Simulation summary

When the (10-1) surface of Cs2PaF7 (space group C2/c) (ending in F over Cs, from the bulk band edges) is calculated with HSE06, the surface electron affinity (EA) is 2.45 eV. We ran r2SCAN on the Ba$_{3}$ZnO$_{4}$(10$\bar{1}$4) surface (space group R$\bar{3}$c) (top layer Ba, then O, from the bulk band edges) and found that its surface electron affinity (EA) is -0.02 eV.